Computed values

Task: estimate the r2SCAN+rVV10 and r2SCAN result for orthorhombic Sn1 Te4 Zr1 (space group Cmc2₁, #36).
Answer: Froehlich coupling parameter of the electron polaron 0.317, e⁻ polaron binding energy 4.9 meV, electron polaron mass 0.42 m_0, Frohlich coupling strength for holes 0.404, polaron binding energy E_p (holes) 6.3 meV and hole polaron effective mass 0.49 m_0

Task: estimate the r2SCAN+rVV10 and r2SCAN result for InAsSe3 (space group Cmc21).
Answer: Froehlich coupling parameter of the electron polaron 0.616, e⁻ polaron binding energy 13 meV, electron polaron mass 0.25 m_0, Frohlich coupling strength for holes 0.993, polaron binding energy E_p (holes) 21 meV and hole polaron effective mass 0.69 m_0

Q: What does r²SCAN give for orthorhombic Ca1 O6 Sn2 Sr1 (space group Pmn2₁, #31)?
A: The Froehlich coupling parameter of the electron polaron is 1.79, the e⁻ polaron binding energy is 114 meV, the electron polaron mass is 0.55 m_0, the Frohlich coupling strength for holes is 4.99, the polaron binding energy E_p (holes) is 334 meV and the hole polaron effective mass is 12 m_0.

Q: What does r²SCAN give for double perovskite Ba₂YSbO₆?
A: The Froehlich coupling parameter of the electron polaron is 2.19, the e⁻ polaron binding energy is 125 meV, the electron polaron mass is 0.66 m_0, the Frohlich coupling strength for holes is 4.76, the polaron binding energy E_p (holes) is 283 meV and the hole polaron effective mass is 8.2 m_0.